Calculated properties

WC run on LiSe2Ta (space group No. 187) finished: cell volume V (Z = 1) = 73.28 Å³, volume per atom = 18.32 Å³
GGA-PBEsol run on Sc3RuIr2P3 (space group Amm2) finished: cell volume V = 265.2 Å³, number of formula units Z = 2, volume per atom = 14.73 Å³
r²SCAN run on Ga3O3Sc (space group No. 162) finished: cell volume V = 217.3 Å³, number of atoms in the cell = 14
GGA-PBEsol run on AuGaNiTi (space group No. 216) finished: cell volume V (16 atoms) = 229.7 Å³
GGA-PBEsol run on CGeSnTa (space group No. 156) finished: cell volume V (8 atoms) = 143.2 Å³, volume per atom = 17.90 Å³
HSE06+D3(BJ) run on NiPtSe4 (space group No. 10) finished: cell volume V = 107.7 Å³, number of formula units Z = 1, volume per atom = 17.95 Å³
r2SCAN+rVV10 run on Tl2Cu2Hf3Se8 (space group C2/m) finished: cell volume V (30 atoms) = 720.0 Å³
r2SCAN0 run on strontium fluoride (space group No. 62) finished: cell volume V (Z = 4) = 173.9 Å³, volume per atom = 14.49 Å³
r²SCAN run on BrH3Pb2 (space group No. 164) finished: cell volume V (Z = 1) = 107.6 Å³, volume per atom = 17.94 Å³
r²SCAN run on FeVZn (space group No. 156) finished: cell volume V = 38.10 Å³, number of atoms in the cell = 3
HSE06 run on La2AsTe (space group P63/mmc) finished: cell volume V = 255.0 Å³, number of formula units Z = 2
r²SCAN run on C7GeSn2 (space group No. 44) finished: cell volume V = 234.5 Å³, number of formula units Z = 2, volume per atom = 11.73 Å³
r2SCAN+rVV10 run on Ba2PCl (space group R-3m) finished: cell volume V (hexagonal axes, 12 atoms) = 417.5 Å³
r2SCAN+rVV10 run on Ba3GeO4 (space group No. 31) finished: cell volume V (16 atoms) = 316.8 Å³
GGA-PBEsol run on Co3NPd (space group No. 221) finished: cell volume V = 52.41 Å³, number of formula units Z = 1
r2SCAN+U run on Ac3BaFe4O12 (space group No. 38) finished: cell volume V (40 atoms) = 503.6 Å³, volume per atom = 12.59 Å³
GGA-PBEsol run on H2ThV2 (space group No. 191) finished: cell volume V = 61.45 Å³, number of formula units Z = 1
r2SCAN+rVV10 run on CuNa2NdSi5Sr3Zn4 (space group No. 186) finished: cell volume V (32 atoms) = 707.2 Å³
r²SCAN run on GeIn6Sm (space group No. 51) finished: cell volume V = 408.2 Å³, number of formula units Z = 2, volume per atom = 25.51 Å³
r2SCAN+rVV10 run on Tl3In5Se8 (space group P422) finished: cell volume V (16 atoms) = 443.7 Å³
r²SCAN run on cubic Laves phase Fe2Sc finished: cell volume V = 349.0 Å³, number of formula units Z = 8
GGA-PBEsol run on beta-brass (CuZn) (space group No. 221) finished: cell volume V (Z = 1) = 24.60 Å³
r2SCAN+rVV10 run on BeSb2 (space group No. 141) finished: cell volume V (Z = 4) = 309.7 Å³
r²SCAN run on O4PaY (space group No. 12) finished: cell volume V = 309.6 Å³, number of atoms in the cell = 24